Ca$_{3}$TeO$_{6}$ (calcium orthotellurate) in No. 148; r²SCAN; shear modulus G 51.2 GPa; elastic modulus (E) 133 GPa; Poisson's ratio ν 0.30; density 4.06 g/cm3; bulk modulus 111 GPa; A$_{U}$ 0.20
Sc$_{5}$Sb$_{4}$Te in No. 87; r²SCAN+rVV10; compression modulus 72 GPa